Simulation summary

Q: What does PBEsol give for Sr₃TiAl₂O₉ (space group P3̄m1) (+1% biaxial strain parallel to (0001))?
A: The lowest Γ-point phonon frequency excluding acoustic modes (imaginary reported as negative) is 124.9 cm⁻¹.

Q: What does HSE06 give for Cr₄Ru (space group I4/m) (+1% biaxial strain parallel to (001))?
A: The lowest Γ-point phonon frequency excluding acoustic modes (imaginary reported as negative) is 170.2 cm⁻¹.

Task: estimate the LDA result for Au₃TaSe₄ (space group P4̄3m).
Answer: lowest Γ-point phonon frequency excluding acoustic modes (imaginary reported as negative) 33.44 cm⁻¹

Q: What does PBEsol give for Ta₂Ru₃In (space group P4/mmm)?
A: The lowest Γ-point phonon frequency excluding acoustic modes (imaginary reported as negative) is 82.93 cm⁻¹.